{"compound": "rock-salt CdS", "space_group": "Fm-3m", "system": "+1% uniaxial strain along [111], other dimensions held", "method": "r2SCAN meta-GGA", "avg. NN distance r_NN [Å]": 2.739, "shortest S nearest-neighbour distance [Å]": 2.739, "longest S bond length in the first coordination shell [Å]": 2.739}